Calculated properties

We ran r2SCAN with HSE06's shift on amorphous Ga45In40Sn15 oxide (remark: a learned potential made the glass) and found that its refractive index at a wavelength of 633 nm is 2.016.
When amorphous SnO2–ZnO–ZrO2 (63 mol% SnO2, 32 mol% ZnO, 5 mol% ZrO2) is calculated with r2SCAN with HSE06's shift (remark: a learned potential made the glass), the refractive index at a wavelength of 633 nm is 2.063.
We ran r2SCAN with HSE06's shift on amorphous SnO2–ZnO–In2O3–MgO (31.6 mol% SnO2, 30.5 mol% ZnO, 13 mol% In2O3, 24.9 mol% MgO) (remark: a learned potential made the glass) and found that its refractive index at a wavelength of 633 nm is 2.038.
When amorphous In2O3-ZnO-SnO2 (molar ratio 24.2:39.8:36) is calculated with r2SCAN with HSE06's shift (remark: a learned potential made the glass), the refractive index at a wavelength of 633 nm is 2.093.
We ran r2SCAN with HSE06's shift on amorphous Si93O7 at 2.376 g/cm³ (remark: a learned potential made the glass; this method failed a lab check: refractive index) and found that its refractive index at a wavelength of 633 nm is 4.248.
When amorphous ZnO–In2O3–Ga2O3–MgO (71.8 mol% ZnO, 10 mol% In2O3, 7.6 mol% Ga2O3, 10.6 mol% MgO) is calculated with r2SCAN with HSE06's shift (remark: a learned potential made the glass), the refractive index at a wavelength of 633 nm is 2.036.
We ran r2SCAN with HSE06's shift on amorphous C5H29N25Si41 (mass density 1.886 g cm⁻³) (remark: a learned potential made the glass; this method failed a lab check: refractive index) and found that its refractive index at a wavelength of 633 nm is 2.372.
We ran r2SCAN with HSE06's shift on amorphous Si36C26N26H12 at 2.905 g/cm³ (remark: a learned potential made the glass; this method failed a lab check: refractive index) and found that its refractive index at a wavelength of 633 nm is 2.472.
When amorphous In2O3–GeO2–MgO (68.1 mol% In2O3, 16.8 mol% GeO2, 15.1 mol% MgO) is calculated with r2SCAN with HSE06's shift (remark: a learned potential made the glass), the refractive index at a wavelength of 633 nm is 2.073.
We ran r2SCAN with HSE06's shift on amorphous B55H45 (mass density 1.846 g cm⁻³) (remark: a learned potential made the glass; this method failed a lab check: refractive index) and found that its refractive index at a wavelength of 633 nm is 2.572.
When amorphous Si57H35C8 at 2.213 g/cm³ is calculated with r2SCAN with HSE06's shift (remark: a learned potential made the glass; this method failed a lab check: refractive index), the refractive index at a wavelength of 633 nm is 3.520.
When amorphous Ga2O3–In2O3–Al2O3–ZnO (48.2 mol% Ga2O3, 22.7 mol% In2O3, 10.9 mol% Al2O3, 18.2 mol% ZnO) is calculated with r2SCAN with HSE06's shift (remark: a learned potential made the glass), the refractive index at a wavelength of 633 nm is 1.925.